Computed values

Zn2SiO4 in I-42d by DFT-PBEsol => modulus of rigidity (G) 45 GPa, Young's modulus 122 GPa
Y6C3OS2 in C2/m by DFT-r2SCAN => modulus of rigidity (G) 80.4 GPa, Young's modulus 196 GPa, Poisson coefficient 0.22, D_calc 5.02 g/cm³, bulk modulus −V(∂P/∂V) 115 GPa, universal anisotropy index A^U 0.11
La2Cu3AgAs4 in P-4m2 by DFT-r2SCAN => modulus of rigidity (G) 32.9 GPa, Young's modulus 88.2 GPa, Poisson coefficient 0.34, D_calc 7.54 g/cm³, bulk modulus −V(∂P/∂V) 92.9 GPa, universal anisotropy index A^U 0.51
ZnBeTe2 in I-42d by r2SCAN+rVV10 => modulus of rigidity (G) 33 GPa, Young's modulus 83 GPa